WC run on cubic Sc6BCSn2 (space group Fm-3m) finished: density of electronic states g(E) within roughly 0.4 eV on either side of the Fermi level = 0.373 states/eV per atom
DFT (LDA) run on Si2CGe (space group Pmc21) finished: density of electronic states g(E) within roughly 0.4 eV on either side of the Fermi level = 0.104 states/eV per atom
r2SCAN+SOC run on rhombohedral Hf3NbS8 (space group R-3m) finished: density of electronic states g(E) within roughly 0.4 eV on either side of the Fermi level = 0.309 states/eV per atom
DFT-PBEsol run on monoclinic La3GeSeS (space group C2) finished: density of electronic states g(E) within roughly 0.4 eV on either side of the Fermi level = 0.386 states/eV per atom, maximum phonon frequency at Γ (simulation cell) = 225.6 cm-1, La3GeSe2–La3GeS2 mixing energy (Immm endmembers as reference) = 4.501 meV atom⁻¹
vdW-DF3-opt1 run on L12 Ni3Sn (space group Pm-3m) finished: density of electronic states g(E) within roughly 0.4 eV on either side of the Fermi level = 0.869 states/eV per atom
r2SCAN+rVV10 run on orthorhombic Co4V2Si3Ge (space group Amm2) finished: density of electronic states g(E) within roughly 0.4 eV on either side of the Fermi level = 0.806 states/eV per atom, spin polarization near the Fermi level = 14.54 %, maximum spin magnetic moment on a single atom = 2.084 μB
DFT-HSE06 run on trigonal Y3IrAl3SnGe (space group P3) finished: density of electronic states g(E) within roughly 0.4 eV on either side of the Fermi level = 0.223 states/eV per atom
DFT-HSE06 run on GaAl2AsN2 (space group P3m1) finished: density of electronic states g(E) within roughly 0.4 eV on either side of the Fermi level = 0.094 states/eV per atom
DFT-PBEsol run on TiPt3Si6 (space group P3m1), neutral Si vacancy (site 5 of 6), 30-atom cell finished: density of electronic states g(E) within roughly 0.4 eV on either side of the Fermi level = 0.386 states/eV per atom
DFT-r2SCAN run on orthorhombic YbRuO3 (space group Pnma) finished: density of electronic states g(E) within roughly 0.4 eV on either side of the Fermi level = 0.594 states/eV per atom, spin polarization near the Fermi level = -93.10 %, maximum spin magnetic moment on a single atom = 0.785 μB
r2SCAN+D3(BJ)+SOC run on rhombohedral TiTa2Nb3C3 (space group R3), Zr_{Ti} defect, substituted fraction x = 1/4 finished: density of electronic states g(E) within roughly 0.4 eV on either side of the Fermi level = 0.494 states/eV per atom
DFT-r2SCAN run on hexagonal Mg3Pt2Sn2 (space group P63/mmc), Cu_{Mg} defect (11-fold site), substituted fraction x = 1/18 finished: density of electronic states g(E) within roughly 0.4 eV on either side of the Fermi level = 0.293 states/eV per atom
DFT-PBEsol run on monoclinic Sr2AuIn3 (space group Cm), neutral Va_{Au} defect, supercell size: 24 atoms finished: density of electronic states g(E) within roughly 0.4 eV on either side of the Fermi level = 0.487 states/eV per atom
DFT-PBEsol run on tetragonal MnGaGe (space group P4/nmm), Cr_{Mn} defect, substituted fraction x = 1/8 finished: density of electronic states g(E) within roughly 0.4 eV on either side of the Fermi level = 0.528 states/eV per atom, spin polarization near the Fermi level = -31.72 %, M_tot per cell = 14.62 μB, maximum spin magnetic moment on a single atom = 1.939 μB
optB88-vdW run on orthorhombic TaZr2Ru4Ge2Si2 (space group Immm) finished: density of electronic states g(E) within roughly 0.4 eV on either side of the Fermi level = 0.561 states/eV per atom
DFT-HSE06 run on triclinic CaPt5Sb (space group P-1) finished: density of electronic states g(E) within roughly 0.4 eV on either side of the Fermi level = 0.477 states/eV per atom
r2SCAN+rVV10 run on Ti2Mo3Si3 (space group C2/c), Mn substituting for Ti, 1 in 8 finished: density of electronic states g(E) within roughly 0.4 eV on either side of the Fermi level = 0.580 states/eV per atom, spin polarization near the Fermi level = 1.08 %, M_tot per cell = 2.468 μB, maximum spin magnetic moment on a single atom = 3.281 μB
HSE12s run on orthorhombic TaIrSi (space group Pnma) finished: density of electronic states g(E) within roughly 0.4 eV on either side of the Fermi level = 0.182 states/eV per atom
DFT-PBEsol run on hexagonal ZrRh3Ge2 (space group P63/mmc), Si_{Ge} defect, substituted fraction x = 1/12 finished: density of electronic states g(E) within roughly 0.4 eV on either side of the Fermi level = 0.351 states/eV per atom
DFT-HSE06 run on rhombohedral Ni2CuAl2 (space group R3m), neutral Ni_{Cu} defect, supercell size: 35 atoms finished: density of electronic states g(E) within roughly 0.4 eV on either side of the Fermi level = 0.332 states/eV per atom
DFT-r2SCAN run on tetragonal CoAg6Al (space group P4/mmm) (remark: not the ground state; doubtful) finished: density of electronic states g(E) within roughly 0.4 eV on either side of the Fermi level = 0.304 states/eV per atom
BEEF-vdW run on trigonal Ru3Ag2Co7 (space group P3m1) finished: density of electronic states g(E) within roughly 0.4 eV on either side of the Fermi level = 1.006 states/eV per atom, spin polarization near the Fermi level = -32.96 %, maximum spin magnetic moment on a single atom = 1.689 μB
SCAN run on NiSi2 (space group Fm-3m), Ru substituting for Si, 1 in 16 finished: density of electronic states g(E) within roughly 0.4 eV on either side of the Fermi level = 0.348 states/eV per atom
LAK run on trigonal HfTa2C3 (space group P-3m1) (remark: doubtful) finished: density of electronic states g(E) within roughly 0.4 eV on either side of the Fermi level = 0.238 states/eV per atom
DFT-r2SCAN run on Sc6Co2NiPt3 (space group I4mm) finished: density of electronic states g(E) within roughly 0.4 eV on either side of the Fermi level = 0.466 states/eV per atom, spin polarization near the Fermi level = 20.67 %, maximum spin magnetic moment on a single atom = 1.428 μB
DFT-r2SCAN run on B2 NiGa finished: density of electronic states g(E) within roughly 0.4 eV on either side of the Fermi level = 0.439 states/eV per atom
WC run on cubic PdAl2 (space group Fm-3m) finished: density of electronic states g(E) within roughly 0.4 eV on either side of the Fermi level = 0.405 states/eV per atom
BEEF-vdW run on monoclinic Y5ScSb6 (space group C2/m) finished: density of electronic states g(E) within roughly 0.4 eV on either side of the Fermi level = 0.159 states/eV per atom
DFT-r2SCAN run on triclinic Y2Nb2C3 (space group P-1), neutral N_{i} defect, supercell size: 35 atoms finished: density of electronic states g(E) within roughly 0.4 eV on either side of the Fermi level = 0.389 states/eV per atom
DFT (LDA) run on trigonal TiSnPt3Se10 (space group P3m1), external pressure of 1.5 GPa finished: density of electronic states g(E) within roughly 0.4 eV on either side of the Fermi level = 0.303 states/eV per atom
r2SCAN+D3(BJ) run on monoclinic Hf4ZrS8Te2 (space group C2/m), external pressure of 2 GPa finished: density of electronic states g(E) within roughly 0.4 eV on either side of the Fermi level = 0.157 states/eV per atom
DFT-PBEsol run on orthorhombic HfCoGe (space group Pnma) finished: density of electronic states g(E) within roughly 0.4 eV on either side of the Fermi level = 0.696 states/eV per atom